First-principles data

- Zr30NiIn4CBi18 in P31m: DFT (r2SCAN) cell volume V (54 atoms) 1223 Å³
- RuPt in P4/nmm: DFT (r2SCAN) unit cell volume (Z = 2) 57.56 Å³
- Sc2Au3Zn in P-3m1: DFT (r2SCAN) unit cell volume 108.9 Å³, number of formula units Z 1
- Ca2PdZn in P4/mmm: DFT (r2SCAN) unit cell volume (Z = 1) 91.16 Å³
- TiGaSi in Cmcm: r2SCAN-L conventional cell volume (12 atoms) 180.0 Å³, volume per atom 15.00 Å³
- Sr2N (distrontium nitride) in P-3m1: r2SCAN+rVV10 unit cell volume 88.08 Å³, number of atoms in the cell 3
- Y2PCl2 in R-3m: r2SCAN+rVV10 cell volume (hexagonal axes) 369.9 Å³, number of atoms in the cell 15, volume per atom 24.66 Å³
- AuBi3O6 in P2/m: TM unit-cell volume (Z = 1) 151.6 Å³, volume per atom 15.16 Å³
- MnRu2Zn in Fm-3m: DFT (r2SCAN) (remark: not the ground state; doubtful) cell volume 212.9 Å³, number of atoms in the cell 16
- SrBiSe2F in P4/nmm: HSE06+D3 unit cell volume (10 atoms) 240.3 Å³, volume per atom 24.03 Å³
- NbS2 (niobium(IV) sulfide) in Cm: rev-vdW-DF2 volume of the conventional unit cell 116.6 Å³, number of formula units Z 2
- In3Ga2SbAs4 in Cm: SCAN+rVV10 unit cell volume 536.7 Å³, number of formula units Z 2, volume per atom 26.83 Å³
- LaAgO3 in Pm-3m: DFT (r2SCAN) volume of the conventional unit cell (5 atoms) 66.93 Å³
- ZnSiO3 in R32: MACE-MPA-0 (machine-learned potential) unit-cell volume (hexagonal axes) 275.4 Å³, number of formula units Z 6
- La2Pd2Pt in Immm: DFT (r2SCAN) unit cell volume 229.8 Å³, number of atoms in the cell 10
- Sm2Ge2O7 (samarium digermanate) in Fd-3m: DFT (r2SCAN) unit-cell volume (88 atoms) 1019 Å³
- ZrP2O6F2 in P-3m1: rev-vdW-DF2 volume of the unit cell (Z = 1) 151.7 Å³
- 2H-copper aluminum dioxide in P63/mmc: DFT (LDA) cell volume (Z = 2) 76.90 Å³
- SrSnO3 (strontium tin oxide) in R-3: SOGGA11 cell volume V (hexagonal axes) 469.2 Å³, number of atoms in the cell 30
- PNO in P32: DFT (LDA) unit cell volume (Z = 3) 98.05 Å³
- Pd3Cd in Pm-3m: vdW-DF3-opt1 cell volume V (Z = 1) 62.49 Å³
- Fr2TlRhF6 in Fm-3m: DFT (r2SCAN) volume of the conventional unit cell 805.7 Å³, number of atoms in the cell 40
- IrCoSi2 in P21: DFT-PBE conventional cell volume (8 atoms) 98.55 Å³, volume per atom 12.32 Å³
- fcc platinum: vdW-DF-C09 cell volume (4 atoms) 60.39 Å³